First-principles data

With r2SCAN, we obtain for SnAs2O7 (P21/c) a V_zz at the Sn nucleus of 2.05 ×10²¹ V/m² and a η of the EFG at Sn of 0.31.

Calculations on Fe2NiIr (Pmmm) with r2SCAN yield a V_zz at the Fe nucleus of -0.97 ×10²¹ V/m², a V_zz at the Ni nucleus of -5.44 ×10²¹ V/m², a η of the EFG at Ni of 0.69, an absolute value of eQV_zz/h at the nickel nucleus of 21.3 MHz and a max. NQR freq. (Ni) of 11.5 MHz.

Calculations on YZrAg6 (Pmm2) with r2SCAN yield a V_zz at the Y nucleus of 2.34 ×10²¹ V/m², a η of the EFG at Y of 0.38, a V_zz at the Zr nucleus of 3.10 ×10²¹ V/m², a η of the EFG at Zr of 0.35, an absolute value of eQV_zz/h at the zirconium nucleus of 13.2 MHz and a max. NQR freq. (Zr) of 3.87 MHz.

Calculations on Sr4AgSn (C2/c) with r2SCAN yield a V_zz at the Ag nucleus of 8.82 ×10²¹ V/m², a η of the EFG at Ag of 0.04, a V_zz at the Sn nucleus of 7.63 ×10²¹ V/m² and a η of the EFG at Sn of 0.02.

With r2SCAN, we obtain for Ag2MgCr2O8 (Amm2) a V_zz at the Ag nucleus of 4.02 ×10²¹ V/m², a η of the EFG at Ag of 0.94, a V_zz at the Mg nucleus of -2.67 ×10²¹ V/m², a η of the EFG at Mg of 0.59, an absolute value of eQV_zz/h at the magnesium nucleus of 12.9 MHz and a max. NQR freq. (Mg) of 3.64 MHz.

Calculations on FeCuP6 (C2/m) with r2SCAN yield a V_zz at the Fe nucleus of -2.70 ×10²¹ V/m², a η of the EFG at Fe of 0.51, a V_zz at the Cu nucleus of -1.34 ×10²¹ V/m², a η of the EFG at Cu of 0.33, an absolute value of eQV_zz/h at the copper nucleus of 7.15 MHz and a max. NQR freq. (Cu) of 3.64 MHz.

With r2SCAN+U, we obtain for SrAg2NiF6 (P21/c) a V_zz at the Ag nucleus of -4.21 ×10²¹ V/m², a η of the EFG at Ag of 0.67, a V_zz at the Sr nucleus of 3.16 ×10²¹ V/m², a η of the EFG at Sr of 0.37, an absolute value of eQV_zz/h at the strontium nucleus of 23.3 MHz and a max. NQR freq. (Sr) of 3.83 MHz.

With r2SCAN, we obtain for BaMgGa (Pnma) a V_zz at the Ba nucleus of 9.10 ×10²¹ V/m², a η of the EFG at Ba of 0.56, an absolute value of eQV_zz/h at the barium nucleus of 51.9 MHz, a max. NQR freq. (Ba) of 27.3 MHz, a V_zz at the Mg nucleus of -0.36 ×10²¹ V/m² and a η of the EFG at Mg of 0.75.

With r2SCAN, we obtain for Zn2GeSe4 (I-42m) a V_zz at the Zn nucleus of 0.47 ×10²¹ V/m², a η of the EFG at Zn of 0.00, an absolute value of eQV_zz/h at the zinc nucleus of 1.38 MHz, a max. NQR freq. (Zn) of 0.414 MHz, a V_zz at the Ge nucleus of 0.24 ×10²¹ V/m² and a η of the EFG at Ge of 0.00.

With r2SCAN, we obtain for CaLaGe3 (Cmcm) a V_zz at the Ca nucleus of 0.64 ×10²¹ V/m², a η of the EFG at Ca of 0.97, an absolute value of eQV_zz/h at the calcium nucleus of 0.628 MHz, a max. NQR freq. (Ca) of 0.121 MHz, a V_zz at the La nucleus of -7.14 ×10²¹ V/m² and a η of the EFG at La of 0.38.

With r2SCAN+rVV10, we obtain for Rb3ScCl6 (Fm-3m) a V_zz at the Sc nucleus of 0.00 ×10²¹ V/m², a V_zz at the Cl nucleus of 3.53 ×10²¹ V/m², a η of the EFG at Cl of 0.00, an absolute value of eQV_zz/h at the chlorine nucleus of 6.98 MHz and a max. NQR freq. (Cl) of 3.49 MHz.

Calculations on Sr2Zn3In5 (Ibam) with r2SCAN yield a V_zz at the Sr nucleus of 2.20 ×10²¹ V/m², a η of the EFG at Sr of 0.10, an absolute value of eQV_zz/h at the strontium nucleus of 16.2 MHz and a max. NQR freq. (Sr) of 2.70 MHz.

Calculations on Ni7Pt (Fm-3m) with r2SCAN yield a V_zz at the Pt nucleus of 0.00 ×10²¹ V/m².

Calculations on ordered LiSn0.5Ge0.5Br3 (R3) with r2SCAN+rVV10 yield a V_zz at the Sn nucleus of -7.99 ×10²¹ V/m², a η of the EFG at Sn of 0.00, a V_zz at the Ge nucleus of -4.40 ×10²¹ V/m², a η of the EFG at Ge of 0.00, an absolute value of eQV_zz/h at the germanium nucleus of 20.9 MHz and a max. NQR freq. (Ge) of 3.48 MHz.

With r2SCAN+U, we obtain for K2Ni(H2P2O7)2·2H2O (P-1) a V_zz at the K nucleus of -1.90 ×10²¹ V/m², a η of the EFG at K of 0.39, an absolute value of eQV_zz/h at the potassium nucleus of 2.78 MHz, a max. NQR freq. (K) of 1.42 MHz, a V_zz at the Ni nucleus of -0.94 ×10²¹ V/m² and a η of the EFG at Ni of 0.71.

With r2SCAN, we obtain for Zr5Ge2As (I4/mcm) a V_zz at the Ge nucleus of 9.02 ×10²¹ V/m², a η of the EFG at Ge of 0.68, an absolute value of eQV_zz/h at the germanium nucleus of 42.8 MHz, a max. NQR freq. (Ge) of 6.85 MHz, a V_zz at the As nucleus of 3.94 ×10²¹ V/m² and a η of the EFG at As of 0.00.

Calculations on Sc3RuAl3Sn2 (P-62m) with r2SCAN yield a V_zz at the Sc nucleus of -1.80 ×10²¹ V/m², a η of the EFG at Sc of 0.63, an absolute value of eQV_zz/h at the scandium nucleus of 9.59 MHz, a max. NQR freq. (Sc) of 1.97 MHz, a V_zz at the Ru nucleus of -0.52 ×10²¹ V/m² and a η of the EFG at Ru of 0.00.

Calculations on Sn3AsP2 (I4/mmm) with r2SCAN yield a V_zz at the As nucleus of -0.72 ×10²¹ V/m², a η of the EFG at As of 0.00, an absolute value of eQV_zz/h at the arsenic nucleus of 5.44 MHz, a max. NQR freq. (As) of 2.72 MHz, a V_zz at the P nucleus of 0.12 ×10²¹ V/m² and a η of the EFG at P of 0.00.

With r2SCAN+rVV10, we obtain for RbNiUSe3 (Cmcm) a V_zz at the Rb nucleus of 2.18 ×10²¹ V/m², a η of the EFG at Rb of 0.83, an absolute value of eQV_zz/h at the rubidium nucleus of 7.04 MHz, a max. NQR freq. (Rb) of 3.90 MHz, a V_zz at the Ni nucleus of -5.81 ×10²¹ V/m² and a η of the EFG at Ni of 0.71.

Calculations on SrAg2SnSi (I4mm) with r2SCAN yield a V_zz at the Sn nucleus of 1.27 ×10²¹ V/m², a η of the EFG at Sn of 0.00, a V_zz at the Si nucleus of 1.94 ×10²¹ V/m² and a η of the EFG at Si of 0.00.

With r2SCAN+U+rVV10, we obtain for CsMnInBr4 (P21/m) a V_zz at the Cs nucleus of 2.24 ×10²¹ V/m², a η of the EFG at Cs of 0.50, an absolute value of eQV_zz/h at the cesium nucleus of 0.186 MHz, a max. NQR freq. (Cs) of 0.039 MHz, a V_zz at the Mn nucleus of -1.70 ×10²¹ V/m² and a η of the EFG at Mn of 0.73.

With r2SCAN, we obtain for Sc2Zn3Al (P63/mmc) a V_zz at the Sc nucleus of 0.49 ×10²¹ V/m², a η of the EFG at Sc of 0.00, an absolute value of eQV_zz/h at the scandium nucleus of 2.62 MHz, a max. NQR freq. (Sc) of 0.561 MHz, a V_zz at the Zn nucleus of 2.82 ×10²¹ V/m² and a η of the EFG at Zn of 0.04.

With r2SCAN, we obtain for BaAu6Ga2Ge2 (P-1) a V_zz at the Ba nucleus of 9.20 ×10²¹ V/m², a η of the EFG at Ba of 0.49, an absolute value of eQV_zz/h at the barium nucleus of 52.5 MHz, a max. NQR freq. (Ba) of 27.3 MHz, a V_zz at the Ga nucleus of -3.65 ×10²¹ V/m² and a η of the EFG at Ga of 0.69.

With r2SCAN, we obtain for CaMg(AsO4)F (C2/c) a V_zz at the Ca nucleus of 4.82 ×10²¹ V/m², a η of the EFG at Ca of 0.27, an absolute value of eQV_zz/h at the calcium nucleus of 4.75 MHz, a max. NQR freq. (Ca) of 1.01 MHz, a V_zz at the Mg nucleus of -1.30 ×10²¹ V/m² and a η of the EFG at Mg of 0.61.

Calculations on Ni2BiTe (Pbcm) with r2SCAN yield a V_zz at the Bi nucleus of 19.9 ×10²¹ V/m², a η of the EFG at Bi of 0.32, an absolute value of eQV_zz/h at the bismuth nucleus of 203 MHz, a max. NQR freq. (Bi) of 33.6 MHz, a V_zz at the Te nucleus of 1.60 ×10²¹ V/m² and a η of the EFG at Te of 0.62.

Calculations on TlPF6 (R-3m) with r2SCAN yield a V_zz at the Tl nucleus of 3.32 ×10²¹ V/m², a η of the EFG at Tl of 0.00, a V_zz at the P nucleus of -0.056 ×10²¹ V/m², a η of the EFG at P of 0.00, a V_zz at the F nucleus of 18.7 ×10²¹ V/m² and a η of the EFG at F of 0.07.

Calculations on Sc3Pd2Si3 (Cmcm) with r2SCAN yield a V_zz at the Pd nucleus of 4.84 ×10²¹ V/m², a η of the EFG at Pd of 0.56, an absolute value of eQV_zz/h at the palladium nucleus of 77.2 MHz and a max. NQR freq. (Pd) of 22.0 MHz.

With r2SCAN, we obtain for CsPbPO4 (Pnma) a V_zz at the Cs nucleus of 5.67 ×10²¹ V/m², a η of the EFG at Cs of 0.29, an absolute value of eQV_zz/h at the cesium nucleus of 0.470 MHz, a max. NQR freq. (Cs) of 0.100 MHz, a V_zz at the Pb nucleus of -16.7 ×10²¹ V/m² and a η of the EFG at Pb of 0.29.